Calculated properties

| Crystal | Functional | Work of separation [J/m²] | Shortest distance across [Å] | Interface dipole [eV] |
|---|---|---|---|---|
| R-3m YOF(0001) on Fm-3m Cs2PbCl6(111) | r2SCAN+rVV10 | 0.31 | 3.22 | 0.30 |
| rhombohedral CdCl₂ (0001)/orthorhombic MgTi₂O₅ (001) | r2SCAN+rVV10 | 0.25 | 2.89 | -0.26 |
| orthorhombic AlGaN₂ (100) [wurtzite (11-20)]/tetragonal KAgO (101) | r2SCAN+rVV10 | 0.998 | 1.79 | 2.11 |
| hexagonal K₃As (10-10)/hexagonal ZnO (11-20) | r2SCAN+rVV10 | 0.785 | 2.46 | -2.35 |
| tetragonal Ba₄Sb₂O (001)/cubic CaTe (100) | r2SCAN+rVV10 | 0.36 | 3.44 | -0.63 |
| R3m InSe(0001) on F-43m BeS(110), fit 2 | r2SCAN+rVV10 | 0.230 | 3.58 | -0.0603 |
| α-Li₃N (11-20)/orthorhombic K₂S₃ (110), fit 2 | r2SCAN+rVV10 | 0.613 | 2.53 | 1.16 |
| cubic GaAs (110)/hexagonal MoS₂ (0001) | r2SCAN+rVV10 | 0.262 | 3.41 | -0.125 |